DFT results

Co0.492Au0.508 (Fm-3m), random alloy; r2SCAN; mixing enthalpy ΔH_mix 196.8 meV per atom; enthalpic interaction parameter 0.787 eV per shared site; net spin magnetization 0.98 Bohr magnetons per atom; crystallographic density Dx 14.54 g/cc; excess volume relative to Vegard's law 5.5 %
V₀.₅Zr₀.₅N (No. 225), configurationally random alloy; r2SCAN; mixing enthalpy ΔH_mix 16.8 meV per atom; enthalpic interaction parameter 0.135 eV per shared site; net spin magnetization 0.00 Bohr magnetons per atom; crystallographic density Dx 6.52 g/cc; excess volume relative to Vegard's law 4.0 %
(Co₀.₇₅Ni₀.₂₅)₂MnGa (No. 225), configurationally random alloy; r2SCAN; mixing enthalpy ΔH_mix -35.9 meV per atom; enthalpic interaction parameter -0.382 eV per shared site; net spin magnetization 1.18 Bohr magnetons per atom; crystallographic density Dx 8.66 g/cc; excess volume relative to Vegard's law 0.4 %
Mn₀.₇₅Rh₀.₂₅Sn₂ (No. 140), configurationally random alloy; r2SCAN; mixing enthalpy ΔH_mix 5.7 meV per atom; enthalpic interaction parameter 0.092 eV per shared site; crystallographic density Dx 8.13 g/cc; excess volume relative to Vegard's law 0.0 %
Sr₂V₀.₅Fe₀.₅O₄ (No. 139), configurationally random alloy; r²SCAN+U; mixing enthalpy ΔH_mix -49.3 meV per atom; enthalpic interaction parameter -1.379 eV per shared site; net spin magnetization 0.00 Bohr magnetons per atom; crystallographic density Dx 5.15 g/cc; excess volume relative to Vegard's law 1.6 %
B0.967Ir0.033As (F-43m), random alloy; r2SCAN; mixing enthalpy ΔH_mix 43.7 meV per atom; enthalpic interaction parameter 2.713 eV per shared site; crystallographic density Dx 5.47 g/cc; excess volume relative to Vegard's law 0.3 %
Lu₂Ti₀.₇Sn₁.₃O₇ (No. 227), configurationally random alloy; r2SCAN; mixing enthalpy ΔH_mix 3.9 meV per atom; enthalpic interaction parameter 0.094 eV per shared site; crystallographic density Dx 8.11 g/cc; excess volume relative to Vegard's law 0.4 %
Fe₀.₂₅Mn₀.₇₅Si (No. 198), configurationally random alloy; r2SCAN; mixing enthalpy ΔH_mix 3.7 meV per atom; enthalpic interaction parameter 0.039 eV per shared site; net spin magnetization 0.90 Bohr magnetons per atom; crystallographic density Dx 5.97 g/cc; excess volume relative to Vegard's law -0.2 %
Y0.75In1.25O3 (Ia-3), random alloy; r2SCAN; mixing enthalpy ΔH_mix 32.0 meV per atom; enthalpic interaction parameter 0.341 eV per shared site; crystallographic density Dx 6.21 g/cc; excess volume relative to Vegard's law 0.3 %
Zn₀.₉₄₃Pb₀.₀₅₇Se (No. 216), configurationally random alloy; r2SCAN; mixing enthalpy ΔH_mix 22.4 meV per atom; enthalpic interaction parameter 0.832 eV per shared site; crystallographic density Dx 5.39 g/cc; excess volume relative to Vegard's law -0.4 %
Sc₀.₅Np₀.₅N (No. 225), configurationally random alloy; r2SCAN; mixing enthalpy ΔH_mix 67.0 meV per atom; enthalpic interaction parameter 0.536 eV per shared site; net spin magnetization 0.85 Bohr magnetons per atom; crystallographic density Dx 9.67 g/cc; excess volume relative to Vegard's law 0.6 %
As₂Te₂.₆₆₇Se₀.₃₃₃ (No. 12), configurationally random alloy; r²SCAN+rVV10; mixing enthalpy ΔH_mix 3.1 meV per atom; enthalpic interaction parameter 0.052 eV per shared site; crystallographic density Dx 5.95 g/cc; excess volume relative to Vegard's law 0.4 %
ZnSn₀.₇₅Ge₀.₂₅P₂ (No. 122), configurationally random alloy; r2SCAN; mixing enthalpy ΔH_mix 7.7 meV per atom; enthalpic interaction parameter 0.165 eV per shared site; crystallographic density Dx 4.44 g/cc; excess volume relative to Vegard's law 0.1 %